Simulation summary

Calculations on SnTeSe4 [C2/m, no. 12] with r2SCAN+D3(BJ) yield a conventional cell volume of 323.8 Å³ and a number of atoms in the cell of 12.

Calculations on Sc2CuAl [Amm2, no. 38] with r²SCAN yield a cell volume V of 152.2 Å³ and a number of atoms in the cell of 8.

Calculations on ordered Hf0.75Ti0.25 [P4/mmm, no. 123] with LDA yield a unit cell volume of 77.78 Å³ and a number of atoms in the cell of 4.

Calculations on Nb3Mn2FeSi3 [Amm2, no. 38] with r2SCAN+rVV10 yield a volume of the unit cell (Z = 2) of 254.0 Å³.

With r²SCAN, we obtain for ScAl(BO3)2 [R-3, no. 148] a volume of the conventional unit cell (hexagonal axes) of 267.9 Å³ and a number of atoms in the cell of 30.

With PET-MAD-S 1.6 (machine-learned potential), we obtain for Ti2Rh3 [Immm, no. 71] a unit cell volume (10 atoms) of 147.0 Å³.

Calculations on CaPbMo2O8 [I-4] with PET-MAD-S 1.6 (machine-learned potential) yield a conventional cell volume of 334.9 Å³, a number of atoms in the cell of 24 and a volume per atom of 13.95 Å³.

Calculations on Ba2Cu7(AsO4)6 [P-1, no. 2] with r2SCAN+U yield a unit-cell volume of 502.7 Å³ and a number of atoms in the cell of 39.